r2SCAN+rVV10 with HSE06 band edges run on rhombohedral germanium monotelluride, Ge_Te center, growth conditions most conducive to defect formation (remark: further charges may be stable) finished: formation energy (charge 0, Fermi level at VBM) = 1.39 eV, formation energy (charge -1, Fermi level at VBM) = 1.39 eV, formation energy (charge -2, Fermi level at VBM) = 1.39 eV
r2SCAN with HSE06 band edges run on ZnAlPSe (R3m), P vacancy, in the growth that favours it most (remark: further charges may be stable) finished: formation energy (charge -3, Fermi level at VBM) = 9.69 eV
r2SCAN with HSE06 band edges run on Ti2Pd2AlSb (I-42d, No. 122), Ge_Sb center, growth conditions most conducive to defect formation finished: formation energy (charge 0, Fermi level at VBM) = 1.38 eV, formation energy (charge -1, Fermi level at VBM) = 1.47 eV
r2SCAN with HSE06 band edges run on SnGeO4 (I4_1md, No. 109), V_Sn center, growth conditions most conducive to defect formation finished: formation energy (charge -3, Fermi level at VBM) = 14.02 eV, formation energy (charge -4, Fermi level at VBM) = 16.53 eV
r2SCAN with HSE06 band edges run on LaCuS2 (P21/c), Mg on La's site, in the growth that favours it most finished: formation energy (charge +1, Fermi level at VBM) = 1.43 eV, formation energy (charge -1, Fermi level at VBM) = 1.91 eV
r2SCAN with HSE06 band edges run on berlinite (aluminum orthophosphate), Ti_Al center, growth conditions most conducive to defect formation finished: formation energy (charge +1, Fermi level at VBM) = -3.04 eV, formation energy (charge -1, Fermi level at VBM) = 7.32 eV, formation energy (charge -2, Fermi level at VBM) = 13.99 eV
r2SCAN with HSE06 band edges run on RbLiHfS3 (Cmcm, No. 63), H_i center, growth conditions most conducive to defect formation finished: formation energy (charge +1, Fermi level at VBM) = -0.11 eV, formation energy (charge -1, Fermi level at VBM) = 3.83 eV
r2SCAN+rVV10 with HSE06 band edges run on Cd4BeSe5 (I-4, No. 82), Br_Se center, 2c site at fractional coordinates (0, 0.5, 0.25), growth optimized for forming this defect finished: formation energy (charge +1, Fermi level at VBM) = -1.07 eV, formation energy (charge 0, Fermi level at VBM) = 0.88 eV
r2SCAN with HSE06 band edges run on zinc-blende AlP (F-43m), Al vacancy, in the growth that favours it most (remark: further charges may be stable) finished: formation energy (charge -3, Fermi level at VBM) = 8.53 eV
r2SCAN with HSE06 band edges run on delafossite copper indium oxide, O_i center, growth conditions most conducive to defect formation finished: formation energy (charge +1, Fermi level at VBM) = 0.26 eV, formation energy (charge 0, Fermi level at VBM) = 0.91 eV, formation energy (charge -1, Fermi level at VBM) = 2.86 eV
r2SCAN with HSE06 band edges run on thortveitite-type magnesium diphosphate, S_O center, Wyckoff 8j, (x, y, z) = (0.23, 0.15, 0.22), defect E_f minimized over growth conditions (remark: further charges may be stable) finished: formation energy (charge +2, Fermi level at VBM) = -2.04 eV, formation energy (charge +1, Fermi level at VBM) = -0.64 eV, formation energy (charge 0, Fermi level at VBM) = 1.10 eV
r2SCAN+rVV10 with HSE06 band edges run on Mo2SeS3 (P3m1, No. 156), Se_Mo center, Wyckoff position 1b at (1/3, 2/3, 0.49), growth conditions that minimize the defect formation energy finished: formation energy (charge +2, Fermi level at VBM) = 4.39 eV, formation energy (charge +1, Fermi level at VBM) = 3.77 eV, formation energy (charge 0, Fermi level at VBM) = 3.88 eV, formation energy (charge -1, Fermi level at VBM) = 4.65 eV, formation energy (charge -2, Fermi level at VBM) = 5.95 eV
r2SCAN+rVV10 with HSE06 band edges run on CdAlSbTe (R3m, No. 160), Sb_Te center, growth conditions most conducive to defect formation finished: formation energy (charge 0, Fermi level at VBM) = 0.92 eV, formation energy (charge -1, Fermi level at VBM) = 1.10 eV
r2SCAN+rVV10 with HSE06 band edges run on BaGeSiS4 (P2_1/m, No. 11), N_S center, Wyckoff 4f, x = 0.29, y = 0.5, z = 0.59, most favourable chemical potentials for this defect finished: formation energy (charge +1, Fermi level at VBM) = 1.60 eV, formation energy (charge 0, Fermi level at VBM) = 2.48 eV, formation energy (charge -1, Fermi level at VBM) = 3.64 eV
r2SCAN with HSE06 band edges run on Zn2AlO2N (Cmc2_1, No. 36), Si_Al center, equilibrated with the crystal's decomposition phases finished: formation energy (charge +1, Fermi level at VBM) = -2.10 eV, formation energy (charge 0, Fermi level at VBM) = 1.16 eV
r2SCAN with HSE06 band edges run on Na3ScF6 (P21/c), interstitial F, in the growth that favours it most finished: formation energy (charge +1, Fermi level at VBM) = 0.38 eV, formation energy (charge 0, Fermi level at VBM) = 1.55 eV, formation energy (charge -1, Fermi level at VBM) = 4.12 eV